r2SCAN+rVV10 predicts that CNbO₄ in Cmm2, No. 35 has a net moment of 0.00 μB/formula unit.
GGA-PBE predicts that YNi2Ga3 in P6/mmm has a net moment of 0.00 μB/formula unit.
r2SCAN+rVV10 gives GaO₈Pt₃ in R-3m, No. 166 a net moment of 1.00 μB/formula unit.
r²SCAN gives Cu₂F₉Ni in P321, No. 150 (remark: the magnetic order is undecided) a net moment of 0.00 μB/formula unit.